First-principles data

[r2SCAN+rVV10] Li3CmI6 (C2): computed least direct gap = 2.88 eV
[r2SCAN+rVV10] C23H22O5 (P1): distance to the next valence band = 0.19 eV
[r2SCAN with HSE06 band edges] Na3Ag3W2O6F6 (R-3), S dopant on a F site, in equilibrium with the phases into which the crystal would decompose (remark: further charges may be stable): formation energy with Fermi level in mid gap = 6.06 eV
[r2SCAN+U] Mn2VO4(OH) (Pnma): electron density of states mass = 8.1 m_e, effective density of conduction states at 300 K = 5.8e+20 per cm³, distance to the next conduction band of its spin = 0.00 eV, distance to the conduction bottom of the other spin = 0.03 eV, hole mass = 11 m_e, hole density of states mass = 8.0 m_e
[r²SCAN] LaAu2Ga (P63/mmc): resistivity times mean free path along worst axis = 22.8 ×10⁻¹⁶ Ω m²
[GGA-PBEsol] In2Ga5N4As3 (Cm): lowest optical phonon at the zone centre (negative if imaginary) = 53.01 cm⁻¹
[rVV10] TiMo2S6 (Cm), nanosheet, 2 layers: cleavage energy = 0.49 J/m2
[r2SCAN+rVV10] Rb2CmCl5 (Pnma): field gradient Vzz (Rb) = -2.05 ×10²¹ V/m², field gradient's asymmetry (Rb) = 0.91, quadrupole coupling size (Rb) = 6.63 MHz, highest NQR line (Rb) = 3.74 MHz